| crystal | space group | method | result |
|---|---|---|---|
| ZnCP2 | R-3m | r2SCAN | calculated energy gap 0.00 eV |
| Ta₂TiO₇ | C2/m | r2SCAN+U | bulk modulus K 184 GPa |